First-principles data

rhombohedral Te2Se in R3m by r2SCAN+rVV10 and r2SCAN → wavenumber of the most intense infrared band 77 1/cm, IR intensity of the most intense mode 2160 km/mol, total infrared absorption intensity 2205 km/mol, maximum polar LO phonon wavenumber 205 1/cm
RbRhF5 in Imma by r2SCAN → mass per unit volume 3.90 g/cm3
tetragonal SrSnP in P4/nmm by r2SCAN + spin-orbit coupling (remark: The undoped crystal's own electrons and holes change the coefficient by 10 μV/K or more up to 10²¹ per cm³ at 300 K, up to 10²¹ at 600 K and up to 10²¹ at 900 K, and the second set's often at heavier doping and lower temperature too. Those values, of which some even have their sign reversed, hang on the overlap, and on giving electrons and holes the same relaxation time. r2SCAN can close a real gap. HSE06 gives these bands no gap) → intrinsic carrier density at 300 K 3.4e+21 cm^-3, intrinsic carrier density at 600 K 3.4e+21 cm^-3, intrinsic carrier density at 900 K 3.4e+21 cm^-3
monoclinic NiCoSe4 in C2/m by r2SCAN+rVV10 → reflectivity at 450 nm 54 %, reflectivity at 550 nm 54 %, reflectivity at 633 nm 54 %, reflectivity at 650 nm 54 %